First-principles data

When Ra2YUO6 (radium yttrium uranium oxide) (#87) is calculated with r2SCAN+U, the avg. Bader vol. (Ra) is 26.9 Å^3, the avg. Bader vol. (Y) is 12.2 Å^3, the avg. Bader vol. (U) is 14.9 Å^3 and the avg. Bader vol. (O) is 15.0 Å^3. When Ti2Ni2Cu2GaAl (#115) is calculated with r2SCAN, the avg. Bader vol. (Ti) is 9.7 Å^3, the avg. Bader vol. (Ni) is 16.1 Å^3, the avg. Bader vol. (Cu) is 14.7 Å^3, the avg. Bader vol. (Ga) is 14.1 Å^3 and the avg. Bader vol. (Al) is 7.7 Å^3. We ran r2SCAN+U on Cs2NaTiF6 (cesium sodium titanium fluoride) (#12) and found that its avg. Bader vol. (Cs) is 33.1 Å^3, its avg. Bader vol. (Na) is 8.0 Å^3, its avg. Bader vol. (Ti) is 7.9 Å^3 and its avg. Bader vol. (F) is 15.5 Å^3. We ran r2SCAN on intermetallic Zr2Ni3In5 (#36) and found that its avg. Bader vol. (Zr) is 16.2 Å^3, its avg. Bader vol. (Ni) is 16.4 Å^3 and its avg. Bader vol. (In) is 20.4 Å^3. We ran r2SCAN on intermetallic Nb5Pd4Au (#123) and found that its avg. Bader vol. (Nb) is 14.5 Å^3, its avg. Bader vol. (Pd) is 17.8 Å^3 and its avg. Bader vol. (Au) is 19.7 Å^3. When Mg2RhIn5 (Cmcm) is calculated with r2SCAN, the avg. Bader vol. (Mg) is 7.0 Å^3, the avg. Bader vol. (Rh) is 28.3 Å^3 and the avg. Bader vol. (In) is 26.7 Å^3. We ran r2SCAN on NpO2(IO3) (#33) and found that its avg. Bader vol. (Np) is 15.8 Å^3, its avg. Bader vol. (I) is 18.6 Å^3 and its avg. Bader vol. (O) is 16.3 Å^3. When YBiSe3 (yttrium bismuth selenide) (#160) is calculated with r2SCAN+rVV10, the avg. Bader vol. (Y) is 15.4 Å^3, the avg. Bader vol. (Bi) is 24.4 Å^3 and the avg. Bader vol. (Se) is 34.3 Å^3.